Calculations on HfZnCa2S5 (Cmc2_1) with r2SCAN yield a constant-volume heat capacity at 50 K of 54.0 J/(mol K), a constant-volume heat capacity at 100 K of 124.2 J/(mol K), a constant-volume heat capacity at 200 K of 187.2 J/(mol K), a constant-volume heat capacity at 298 K of 206.1 J/(mol K), a constant-volume heat capacity at 600 K of 219.6 J/(mol K) and a constant-volume heat capacity at 1000 K of 222.3 J/(mol K).
With PBEsol+DMFT, we obtain for Al3Ni2 (P6_3/mmc) an electronic specific-heat coefficient γ of 5.500 mJ/(mol K²).